Calculated properties

compound & space group & functional & remark & result \\
\hline
C14 TiCr2 & P63/mmc & r²SCAN0 & - & magnetic moment per formula unit 2.30 μB \\
Gd2SnI2 & R-3m & r²SCAN+rVV10 & - & magnetic moment per formula unit 0.00 μB \\
AuCu3-type LuPt$_3$ & - & rVV10 & - & net magnetic moment 0.00 μB/formula unit \\
rhombohedral Rb$_4$CrPtF$_{12}$ & R-3m & PBEsol & another spin order may be lower & net moment 2.00 μB/formula unit \\
monoclinic Mn$_2$Ga$_2$Sn & C2/m & r2SCAN & - & magnetic moment per formula unit 0.00 μB \\
double perovskite Ba$_2$InTaO$_6$ & - & HSE06 & - & total magnetic moment per formula unit 0.00 μ_B \\
orthorhombic MnCu$_5$ & Cmmm & PBEsol & - & magnetic moment 3.85 μB/formula unit \\
tetragonal Hf$_2$Zr$_7$Co$_2$As$_4$ & P4/mbm & PBE & - & net moment per formula unit 0.00 μB \\
LaAcBeS4 & Imma & r2SCAN & - & magnetic moment 0.00 μB per formula unit \\
K2MgHg7 & P4/mbm & r2SCAN & - & net moment per formula unit 0.00 μB \\
PmZn6 & I4/mmm & r2SCAN & 4f moments left out & total spin moment per formula unit 0.00 μB \\
tetragonal Ti$_4$WMn$_5$ & P4/mmm & r2SCAN & doubtful; other calculations of this phase find no net moment & net moment per formula unit 2.54 μB \\